Simulation summary

At the PBEsol+D3(BJ)-ATM level, Ce2O2Cl5 [Cmmm] shows a unit cell volume of 457.0 Å³ and a number of atoms in the cell of 18.

According to r2SCAN, Ag$_5$Li$_5$Mg$_2$ [C2/m] has a unit cell volume of 403.2 Å³ and a number of atoms in the cell of 24.

According to N12, cubic AlBiO$_3$ has a unit cell volume of 51.99 Å³, a number of formula units Z of 1 and a volume per atom of 10.40 Å³.

At the PET-OMAD-S (machine-learned potential) level, Ga$_4$Sr$_3$ [Immm] shows a unit cell volume (14 atoms) of 391.2 Å³ and a volume per atom of 27.94 Å³.

According to SevenNet-0 (machine-learned potential), CsNbSe$_3$ [Pm$\bar{3}$m] has a unit cell volume (Z = 1) of 141.7 Å³.

According to PBE, B$_4$CaFe$_4$ [P4$_2$/n] has a unit cell volume (18 atoms) of 185.4 Å³.

At the optB88-vdW level, cesium silver indium chloride double perovskite shows a unit cell volume of 1160 Å³ and a number of formula units Z of 4.

According to PET-MAD-S 1.6 (machine-learned potential), smithsonite (zinc carbonate) has a unit cell volume (hexagonal axes, 30 atoms) of 280.1 Å³.

According to r²SCAN+rVV10, Nb6NiBi2 [P-62m] has a unit cell volume of 170.2 Å³ and a number of atoms in the cell of 9.

According to r²SCAN0, Mg8Sc15InO32 [R-3m] has a unit cell volume (hexagonal axes) of 1989 Å³ and a number of formula units Z of 3.

According to PBE, NbSTe [F$\bar{4}$3m] has a unit cell volume (48 atoms) of 1209 Å³.

At the r2SCAN level, AuCsTe [Pmma] shows a unit cell volume of 246.0 Å³ and a number of formula units Z of 2.